First-principles data

PBEsol+DMFT predicts that Nb3S4 (P63/m) has a largest local d moment surviving at long times in the paramagnet of 0.118 μB and a largest equal-time local magnetic moment of any d shell of 1.657 μB.

PBEsol+DMFT predicts that MnB (manganese monoboride) (Cmcm) has a largest local d moment surviving at long times in the paramagnet of 1.087 μB and a largest equal-time local magnetic moment of any d shell of 2.155 μB.

PBEsol+DMFT predicts that Zr$_{4}$RuN$_{4}$ (I4/m) has a largest local d moment surviving at long times in the paramagnet of 0.292 μB, a largest equal-time local magnetic moment of any d shell of 1.470 μB and a QP mass enhancement of 1.148.

PBEsol+DMFT predicts that Mn$_{5}$Si (Cmmm) (at a pressure of 4 GPa) has a largest local d moment surviving at long times in the paramagnet of 2.299 μB and a largest equal-time local magnetic moment of any d shell of 2.776 μB.

PBEsol+DMFT predicts that Ca$_{6}$NbO$_{8}$ (Fm$\bar{3}$m) has a largest local d moment surviving at long times in the paramagnet of 0.866 μB and a largest equal-time local magnetic moment of any d shell of 1.472 μB.

PBEsol+DMFT predicts that Ti$_{6}$In$_{2}$N (P4/mmm) has a largest local d moment surviving at long times in the paramagnet of 0.453 μB, a largest equal-time local magnetic moment of any d shell of 1.720 μB and a QP mass enhancement of 1.421.

PBEsol+DMFT predicts that CaCu2O3 (Pmmn) has a largest local d moment surviving at long times in the paramagnet of 0.821 μB and a largest equal-time local magnetic moment of any d shell of 0.930 μB.

PBEsol+DMFT predicts that WRuCoNi (Pmmm) (+3% biaxial strain in the (001) plane, other dimensions held) has a largest local d moment surviving at long times in the paramagnet of 0.481 μB, a largest equal-time local magnetic moment of any d shell of 1.540 μB and a QP mass enhancement of 1.633.

PBEsol+DMFT predicts that Hf$_{2}$Ni$_{2}$AlAs (I$\bar{4}$2d) has a largest local d moment surviving at long times in the paramagnet of 0.022 μB and a largest equal-time local magnetic moment of any d shell of 1.013 μB.

PBEsol+DMFT gives WIr$_{2}$Co (P4/mmm) a largest local d moment surviving at long times in the paramagnet of 0.249 μB, a largest equal-time local magnetic moment of any d shell of 1.482 μB and a QP mass enhancement of 1.220.

PBEsol+DMFT gives the (001) surface of westerveldite (iron arsenide) (11.8 Å slab) (remark: not the ground state) a largest local d moment surviving at long times in the paramagnet of 1.465 μB, a largest equal-time local magnetic moment of any d shell of 2.123 μB and a QP mass enhancement of 2.267.

PBEsol+DMFT gives Nb$_{2}$Tl (I4/mmm) a largest local d moment surviving at long times in the paramagnet of 0.114 μB, a largest equal-time local magnetic moment of any d shell of 1.753 μB and a QP mass enhancement of 1.132.

PBEsol+DMFT predicts that TiFePt2 (I4/mmm) has a largest local d moment surviving at long times in the paramagnet of 2.363 μB and a largest equal-time local magnetic moment of any d shell of 2.638 μB.

PBEsol+DMFT predicts that LaNiCu$_{2}$ (R$\bar{3}$m) has a largest local d moment surviving at long times in the paramagnet of 0.145 μB, a largest equal-time local magnetic moment of any d shell of 0.985 μB and a QP mass enhancement of 1.289.

PBEsol+DMFT gives MoV2Te4 (C2/m) a largest local d moment surviving at long times in the paramagnet of 1.954 μB and a largest equal-time local magnetic moment of any d shell of 2.556 μB.

PBEsol+DMFT gives CaCrBr6 (R-3) a largest local d moment surviving at long times in the paramagnet of 2.949 μB and a largest equal-time local magnetic moment of any d shell of 3.236 μB.